At the HSE06+D3 level, ZrSeS in P3m1 (temperature: 300) shows a κph at 300 K along the most thermally conductive direction, from the BTE at the HSE06 level of 13.81 W/mK, a κL,avg (300 K, isotopically pure, BTE, HSE06) of 10.91 W/mK, a HSE06-BTE ratio of four-phonon to total scattering for heat-conducting modes at T = 300 K of 5.7 %, a thermal-conductivity-weighted median phonon mean free path at 300 K from HSE06 BTE calculations of 58.7 nm, a BTE-calculated a-axis lattice thermal conductivity κL at T = 300 K at the HSE06 level of 13.81 W/mK and a lattice thermal conductivity along the b axis at 300 K from the Boltzmann transport equation with HSE06 of 13.81 W/mK.
At the HSE06 level, BiMn2O6 in P-31m, #162 (temperature: 300) (remark: without scattering by spins) shows a κph at 300 K along the most thermally conductive direction, from the BTE at the HSE06 level of 8.60 W/mK, a κL,avg (300 K, isotopically pure, BTE, HSE06) of 7.65 W/mK, a BTE-calculated a-axis lattice thermal conductivity κL at T = 300 K at the HSE06 level of 8.60 W/mK, a lattice thermal conductivity along the b axis at 300 K from the Boltzmann transport equation with HSE06 of 8.60 W/mK and a c-axis lattice thermal conductivity at 300 K from the Boltzmann transport equation with HSE06 of 5.72 W/mK.
At the HSE06 level, CuBO3 in Pnma (temperature: 300) shows a κph at 300 K along the most thermally conductive direction, from the BTE at the HSE06 level of 4.36 W/mK, a κL,avg (300 K, isotopically pure, BTE, HSE06) of 3.69 W/mK, a HSE06-BTE ratio of four-phonon to total scattering for heat-conducting modes at T = 300 K of 36.9 %, a thermal-conductivity-weighted median phonon mean free path at 300 K from HSE06 BTE calculations of 9.6 nm, a BTE-calculated a-axis lattice thermal conductivity κL at T = 300 K at the HSE06 level of 2.90 W/mK and a lattice thermal conductivity along the b axis at 300 K from the Boltzmann transport equation with HSE06 of 4.36 W/mK.
At the HSE06 level, LaO12Y7 in C2/c, #15 shows a κph at 300 K along the most thermally conductive direction, from the BTE at the HSE06 level of 7.88 W/mK.
At the HSE06 level, Ho2O2Se in P-3m1, #164 shows a κph at 300 K along the most thermally conductive direction, from the BTE at the HSE06 level of 16.70 W/mK.
At the HSE06 level, ordered Mg0.4Hg0.2Zn0.4Se in I-4m2, #119 (temperature: 300) shows a κph at 300 K along the most thermally conductive direction, from the BTE at the HSE06 level of 3.92 W/mK, a κL,avg (300 K, isotopically pure, BTE, HSE06) of 3.17 W/mK, a HSE06-BTE ratio of four-phonon to total scattering for heat-conducting modes at T = 300 K of 26.0 %, a thermal-conductivity-weighted median phonon mean free path at 300 K from HSE06 BTE calculations of 18.8 nm, a BTE-calculated a-axis lattice thermal conductivity κL at T = 300 K at the HSE06 level of 3.92 W/mK and a lattice thermal conductivity along the b axis at 300 K from the Boltzmann transport equation with HSE06 of 3.92 W/mK.